Computed values

Ag₃CuRu₂ in Amm2, #38 | PBEsol+DMFT | Sommerfeld constant 44.922 mJ/(mol K²)